compound	space group	system	theory	magnetization M [μ_B/atom]	experimental value
Bi2TeSe6	C2/m	-	r²SCAN+D4	0.00	-
Mn₂TeO₆	P4₂/mnm	-	r²SCAN+U	0.00	-
ThRh₂As	Pnma	-	DFT-r2SCAN	0.00	-
Ti4Zn3Sn	Pmma	-	DFT-r2SCAN	0.00	-
LiCa₂ICl₄	P1̄	-	r²SCAN+rVV10	0.00	-
Cu₃Sc₂InO₆	P6₃/mcm	-	r²SCAN+U	0.00	-
rutile CrO₂	-	-	r²SCAN+D4	0.67	saturation moment per atom 0.69 μB (0 K)
Hf3SnO8	Pmmm	-	DFT-r2SCAN	0.00	-
Zr₆MnSe₂	P6̄2m	-	DFT-r2SCAN	0.22	-
Ba₂Rh₃	P3̄m1	-	r²SCAN+rVV10	0.29	-
Sr₂MnO₂Cl₂	I4/mmm	under uniaxial strain of +1.6% in the [001] direction, other dimensions fixed	r²SCAN+rVV10	0.71	-
jacobsite (MnFe₂O₄)	-	-	r²SCAN+U	0.71	saturation moment per atom 0.657 μB (spinel)